{"compound": "CuVF6", "space_group": "No. 2", "system": "temp. 300 K", "method": "r2SCAN", "a-axis phonon thermal conductivity κ_ph [W/(m K)]": 4.1, "lattice thermal conductivity along [010] [W/(m K)]": 3.2, "lattice thermal conductivity along the c axis [W/(m K)]": 6.1}
{"compound": "Sr2ZnBiN", "space_group": "No. 11", "system": "temp. 300 K", "method": "r²SCAN+rVV10", "κ_ph [W/(m K)]": 2.2, "monoisotopic lattice thermal conductivity [W/(m K)]": 2.2, "κ_ph with boundary scattering for 100 nm grains [W/(m K)]": 1.5, "thermal diffusivity of the lattice [mm²/s]": 1.4, "isochoric heat capacity Cv [MJ/(m³ K)]": 1.51, "mode-heat-capacity-weighted average anharmonic linewidth as a percentage of frequency": 2.6}